Calculated properties

[r2SCAN+rVV10] tetragonal perovskite cesium lead iodide dibromide (P4/mbm): electron density of states mass = 0.48 m_e, effective density of conduction states at 300 K = 8.2e+18 per cm³, distance to the next conduction band = 0.42 eV, hole mass = 0.25 m_e, hole density of states mass = 0.25 m_e, effective density of valence states at 300 K = 3.2e+18 per cm³
[r2SCAN+rVV10] GaYCl4 (C2/c): electron density of states mass = 2.2 m_e, effective density of conduction states at 300 K = 8.4e+19 per cm³, distance to the next conduction band = 0.00 eV, hole mass = 4.6 m_e, hole density of states mass = 6.0 m_e, effective density of valence states at 300 K = 3.7e+20 per cm³
[r2SCAN+rVV10] KCsSiOSe2 (P-1): electron density of states mass = 0.38 m_e, effective density of conduction states at 300 K = 5.9e+18 per cm³, distance to the next conduction band = 0.45 eV, hole mass = 1.5 m_e, hole density of states mass = 2.8 m_e, effective density of valence states at 300 K = 1.2e+20 per cm³
[DFT-r2SCAN] AgCd3Hf3F20 (P63/m): electron density of states mass = 4.5 m_e, effective density of conduction states at 300 K = 2.4e+20 per cm³, distance to the next conduction band of its spin = 4.50 eV, hole mass = 0.62 m_e, hole density of states mass = 4.1 m_e, effective density of valence states at 300 K = 2.1e+20 per cm³